DFT results

crystal & symmetry & system & experimental value & theory & remark & ΔH$_f$ [eV/atom] \\
\hline
HfTaMoRu & P4mm & - & - & r²SCAN & - & -0.4 \\
Sn3GeS4 & Pm & - & - & r2SCAN+rVV10 & - & -0.5 \\
Mg$_2$TiVIr$_2$Zn$_2$ & P-4m2 & superlattice with a 1 + 1 repeat & - & HSE & - & -0.4 \\
CdHg3ZnTe5 & R3m & - & - & AM05 & - & -0.3 \\
Y$_3$ScMg$_2$ & P4/mmm & - & - & r²SCAN & - & 0.0 \\
BaPt & P6$_3$/mmc & - & - & MACE-MPA-0 (machine-learned potential) & - & -0.7 \\
MnTa$_2$(P$_2$O$_7$)$_3$ & P2$_1$/c & - & - & r2SCAN+U & - & -2.6 \\
Tl$_4$VBr$_7$ & C2/m & - & - & r2SCAN+U+rVV10 & - & -1.0 \\
MnRhCl$_6$ & C2 & two-dimensional crystal, layer count 1 & - & r²SCAN & doubtful: it includes the strain energy of another functional's geometry & -1.1 \\
Pt$_2$Te & P6$_3$/mmc & - & - & SevenNet-l3i5 (machine-learned potential) & - & -0.2 \\
Pb$_2$LuTaO$_6$ & R3 & - & - & r²SCAN & - & -2.6 \\
Mg$_3$HgS$_4$ & P-43m & - & - & r²SCAN & - & -1.3 \\
LaCuMgFeO$_6$ & Pc & - & - & r2SCAN+U & - & -2.1 \\
Cu$_2$Al & P-3m1 & - & Cu2Al (phase not stated): formation enthalpy = -16.5 kcal/mol (298 K) & PBEsol+D3 & - & -0.2 \\
AgInSn & R-3m & - & - & PET-OMAD-S (machine-learned potential) & - & 0.0 \\
NaGeP & P3m1 & - & - & r²SCAN & - & -0.4 \\
SrNi$_9$Zn$_4$ & I4/mcm & - & - & r²SCAN & - & -0.2 \\
Ba6Te5 & C2/m & - & - & r2SCAN+rVV10 & - & -1.9 \\
BaRuRhP2 & I-4m2 & - & - & MACE-MPA-0 (machine-learned potential) & - & -1.0 \\
Nb$_5$SeTe$_3$ & I4/m & random substitutional alloy & - & r²SCAN & - & -0.5 \\
CsSc$_3$Zr$_2$N$_6$ & P-3m1 & - & - & GGA-PBEsol & - & -1.7 \\
W$_6$Pb$_2$GeP$_3$ & Cmm2 & - & - & PET-OMAD-S (machine-learned potential) & - & 0.1 \\
CaCd2 & Imma & - & - & r²SCAN & - & -0.4 \\
LuInSi$_2$O$_7$ & C2 & - & - & r²SCAN & - & -3.0 \\
Ag$_2$FeBr$_4$ & I-42m & - & - & r2SCAN+U+rVV10 & - & -0.5 \\
La2CuAl3 & P3m1 & - & - & HSE & - & -0.5 \\
Mg$_3$GaN$_3$ & P2/m & - & - & HSEsol & - & -0.8 \\
LaNi$_4$Sb$_2$ & P4$_2$/mnm & - & - & r²SCAN & - & -0.4 \\
V$_{10}$Ge$_3$Si$_3$ & Fmm2 & - & - & r²SCAN & - & -0.5 \\
PtNiAl2 & Fm-3m & - & - & mBEEF & - & -1.0 \\
TaOsB & Pnma & - & - & r²SCAN & - & -0.4 \\
LaSc$_2$Cu$_4$Al & R-3m & - & - & r²SCAN & - & -0.2 \\